Calculated properties

At the the study of doping limits (r²SCAN, against HSE06's band edges) level, tetragonal AgAl$_3$As$_2$Te$_2$ [P-4m2] shows an n-type dopability limit below the conduction-band minimum (CBM) of 0.96 eV and a VBM-referenced Fermi energy at the hole-doping limit of -0.22 eV. According to the study of doping limits (r²SCAN, against HSE06's band edges), Zn2Sb2O7 [C2/c] has an n-type dopability limit below the conduction-band minimum (CBM) of -0.51 eV. According to the study of doping limits (r²SCAN, against HSE06's band edges), chalcopyrite lithium gallium selenide has an n-type dopability limit below the conduction-band minimum (CBM) of 0.543 eV and a VBM-referenced Fermi energy at the hole-doping limit of 0.31 eV. At the the study of doping limits (r²SCAN+rVV10, against HSE06's band edges) level, In4SiSb2Te [I-42m] shows an n-type dopability limit below the conduction-band minimum (CBM) of 0.05 eV and a VBM-referenced Fermi energy at the hole-doping limit of 0.60 eV. At the the study of doping limits (r²SCAN+rVV10, against HSE06's band edges) level, orthorhombic strontium zinc oxide [Pnma] shows an n-type dopability limit below the conduction-band minimum (CBM) of 0.12 eV, a VBM-referenced Fermi energy at the hole-doping limit of 0.23 eV and a lesser of the p-type doping limit above E$_V$ and the n-type doping limit below E$_C$ of 0.12 eV. According to the study of doping limits (r²SCAN+rVV10, against HSE06's band edges), tetragonal ordered Mg$_{0.25}$Cd$_{0.5}$Zn$_{0.25}$Te [I-4] has an n-type dopability limit below the conduction-band minimum (CBM) of 0.10 eV and a VBM-referenced Fermi energy at the hole-doping limit of -0.04 eV. At the the study of doping limits (r²SCAN, against HSE06's band edges) level, cubic titanium orthosilicate [F-43m] shows an n-type dopability limit below the conduction-band minimum (CBM) of -0.40 eV. At the the study of doping limits (r²SCAN, against HSE06's band edges) level, rhombohedral Lu$_{15}$IrO$_{24}$ [R-3] shows an n-type dopability limit below the conduction-band minimum (CBM) of 2.23 eV.